Calculated properties

1. Mn3NbZn8 (space group P3m1): LDA (remark: doubtful: the result may owe much to the strain of another method's geometry) total magnetic moment per atom 0.67 Bohr magnetons per atom